## CaSn2 in Fd-3m
PET-MAD-S 1.6 (machine-learned potential) results
unit cell volume: 688.7 Å³
number of atoms in the cell: 24

## Sn₂Zr₂Y₃Sb in P4/nmm, #129
r²SCAN results
unit cell volume: 436.5 Å³
number of atoms in the cell: 16

## Mo₃W₂Nb₃ in Immm, #71
r²SCAN results
unit cell volume: 263.2 Å³
number of formula units Z: 2
volume per atom: 16.45 Å³

## GdOH in P4/nmm, #129
SevenNet-0 (machine-learned potential) results
unit-cell volume: 69.54 Å³
number of atoms in the cell: 6
volume per atom: 11.59 Å³

## NaRb₂NF₆ in Fm-3m, #225
r²SCAN results
unit cell volume: 557.4 Å³
number of formula units Z: 4
volume per atom: 13.93 Å³

## Mg2AgAlS4 in Aem2
HSE results
unit cell volume: 705.6 Å³
number of atoms in the cell: 32
volume per atom: 22.05 Å³

## B₂CV₆ in R-3, #148
r²SCAN-L results
cell volume (hexagonal axes): 302.8 Å³
number of atoms in the cell: 27

## GeTeO₅ in P-1, #2
r²SCAN results
unit cell volume (14 atoms): 174.3 Å³